Simulation summary

Calculations on n-type carriers in orthorhombic Cu<sub>2</sub>CdSnTe<sub>2</sub>S<sub>2</sub> (Fmm2, orthorhombic) with r2SCAN with spin–orbit coupling (remark: The undoped crystal's own electrons and holes change the coefficient by 10 μV/K or more up to 10¹⁸ per cm³ at 300 K, up to 10¹⁹ at 600 K and up to 10²⁰ at 900 K, and the second set's often at heavier doping and lower temperature too. Those values hang on the gap, and on giving electrons and holes the same relaxation time. r2SCAN usually makes a gap too narrow. HSE06 gives these bands a gap of 0.53 eV) yield a (PF/τ)_max (300 K) of 2.9 ×10¹⁰ W/(m K² s), a (PF/τ)_max (600 K) of 8.3 ×10¹⁰ W/(m K² s) and a (PF/τ)_max (900 K) of 15 ×10¹⁰ W/(m K² s).
Calculations on n-type carriers in hexagonal La<sub>3</sub>AgSiS<sub>7</sub> (P6<sub>3</sub>, hexagonal) with HSE06 with spin–orbit coupling yield a (PF/τ)_max (300 K) of 7.3 ×10¹⁰ W/(m K² s), a (PF/τ)_max (600 K) of 13 ×10¹⁰ W/(m K² s) and a (PF/τ)_max (900 K) of 17 ×10¹⁰ W/(m K² s).